First-principles data

When Rb2(O2)F2 in P21/c is calculated with r2SCAN shifted to the HSE06 gap, the optical absorption edge at 1 μm⁻¹ (direct transitions only) is 3.81 eV, the calculated absorption edge offset above Eg is 0.24 eV, the optical absorption edge at 10 μm⁻¹ (direct transitions only) is 9.29 eV, the direct absorption coefficient at 589 nm is 0.00 per μm and the ideal solar cell efficiency η (thickness L = 0.5 μm, direct absorption) is 0.4 %.

We ran r2SCAN shifted to the HSE06 gap on CsBa2Al2F11 in I4/mmm and found that its optical absorption edge at 1 μm⁻¹ (direct transitions only) is 9.69 eV, its calculated absorption edge offset above Eg is 0.22 eV, its optical absorption edge at 10 μm⁻¹ (direct transitions only) is 10.51 eV, its direct absorption coefficient at 589 nm is 0.00 per μm and its ideal solar cell efficiency η (thickness L = 0.5 μm, direct absorption) is 0.0 %.

When BaSiN2 in Cmce is calculated with r2SCAN shifted to the HSE06 gap, the optical absorption edge at 1 μm⁻¹ (direct transitions only) is 4.44 eV, the calculated absorption edge offset above Eg is 0.32 eV, the optical absorption edge at 10 μm⁻¹ (direct transitions only) is 4.60 eV, the direct absorption coefficient at 589 nm is 0.00 per μm and the ideal solar cell efficiency η (thickness L = 0.5 μm, direct absorption) is 0.0 %.

When Ca2PbBr6 in C2/m is calculated with r2SCAN shifted to the HSE06 gap+SOC, the optical absorption edge at 1 μm⁻¹ (direct transitions only) is 3.70 eV, the calculated absorption edge offset above Eg is 0.05 eV, the optical absorption edge at 10 μm⁻¹ (direct transitions only) is 3.94 eV, the direct absorption coefficient at 589 nm is 0.00 per μm and the ideal solar cell efficiency η (thickness L = 0.5 μm, direct absorption) is 0.5 %.

We ran r2SCAN shifted to the HSE06 gap on melilite-type Ba2ZnGe2O7 and found that its optical absorption edge at 1 μm⁻¹ (direct transitions only) is 5.19 eV, its calculated absorption edge offset above Eg is 0.15 eV, its optical absorption edge at 10 μm⁻¹ (direct transitions only) is 6.05 eV, its direct absorption coefficient at 589 nm is 0.00 per μm and its ideal solar cell efficiency η (thickness L = 0.5 μm, direct absorption) is 0.0 %.

When Ba3ScRhO6 in R-3c is calculated with r2SCAN shifted to the HSE06 gap, the optical absorption edge at 1 μm⁻¹ (direct transitions only) is 4.11 eV, the calculated absorption edge offset above Eg is 0.09 eV, the optical absorption edge at 10 μm⁻¹ (direct transitions only) is 4.31 eV, the direct absorption coefficient at 589 nm is 0.00 per μm and the ideal solar cell efficiency η (thickness L = 0.5 μm, direct absorption) is 0.0 %.

When RbLaTiO4 in P4/nmm is calculated with r2SCAN shifted to the HSE06 gap, the optical absorption edge at 1 μm⁻¹ (direct transitions only) is 4.26 eV, the calculated absorption edge offset above Eg is 0.20 eV, the optical absorption edge at 10 μm⁻¹ (direct transitions only) is 5.33 eV, the direct absorption coefficient at 589 nm is 0.00 per μm and the ideal solar cell efficiency η (thickness L = 0.5 μm, direct absorption) is 0.0 %.

We ran r2SCAN+rVV10 shifted to the HSE06 gap on CaTe2F10 in C2/c and found that its optical absorption edge at 1 μm⁻¹ (direct transitions only) is 6.94 eV, its calculated absorption edge offset above Eg is 0.17 eV, its optical absorption edge at 10 μm⁻¹ (direct transitions only) is 7.03 eV, its direct absorption coefficient at 589 nm is 0.00 per μm and its ideal solar cell efficiency η (thickness L = 0.5 μm, direct absorption) is 0.0 %.